According to r²SCAN+rVV10 shifted to the HSE06 gap, C8H16CuN2O5 in Pmmn has an energy at which direct absorption first reaches 1 per micrometre of 3.55 eV, a computed absorption onset relative to the band gap of 0.05 eV, an energy at which direct absorption first reaches 10 per micrometre of 3.58 eV, a coefficient of direct absorption for 589 nm light of 0.00 per μm and a η_max of an ideal 0.5 μm thick solar cell (direct transitions only) of 0.6 %.
At the r²SCAN+U shifted to the HSE06 gap level, Fe2ScO2(BO3) in Pbam shows an energy at which direct absorption first reaches 1 per micrometre of 3.68 eV, a computed absorption onset relative to the band gap of 0.84 eV, an energy at which direct absorption first reaches 10 per micrometre of 4.38 eV, a coefficient of direct absorption for 589 nm light of 0.00 per μm and a η_max of an ideal 0.5 μm thick solar cell (direct transitions only) of 1.1 %.